Simulation summary

Q: What does DFT-HSE06 give for ordered GaP0.8Sb0.2 [Imm2] ((100) in-plane biaxial strain of +0.5%)?
A: The lowest zone-center optical phonon frequency (negative if imaginary) is 64.69 1/cm.